formula	space group	method	result
WNb2B6	R-3m, no. 166	HISS	unit cell volume (hexagonal axes) 239.9 Å³; number of atoms in the cell 27
AuYGe	P6_3mc, no. 186	MACE-MPA-0 (machine-learned potential)	volume of the conventional unit cell 127.6 Å³; number of atoms in the cell 6; volume per atom 21.27 Å³
Hg3CdSTe3	Pmm2, no. 25	r²SCAN	volume of the conventional unit cell 263.7 Å³; number of formula units Z 1; volume per atom 32.96 Å³
MoNiP2	P-3m1	GGA-PBEsol	cell volume (4 atoms) 52.48 Å³
Y5SbBi4	I4/m, no. 87	GGA-PBEsol	cell volume 599.3 Å³; number of atoms in the cell 20; volume per atom 29.96 Å³
manganese(II) oxide	Pbca, no. 61	r²SCAN+U	conventional cell volume (Z = 8) 222.7 Å³
Au3Ge	Imm2	LDA	unit cell volume (8 atoms) 139.7 Å³; volume per atom 17.46 Å³
HgPbSTe	R3m	LDA	unit cell volume (hexagonal axes) 310.2 Å³; number of formula units Z 3; volume per atom 25.85 Å³